Computed values

* NiTi6N4 (space group Cmcm, #63): r2SCAN elastic constant (C11) 419 GPa, elastic constant (C12) 176 GPa, elastic constant (C13) 125 GPa, elastic constant (C22) 407 GPa, elastic constant (C23) 140 GPa, elastic constant (C33) 427 GPa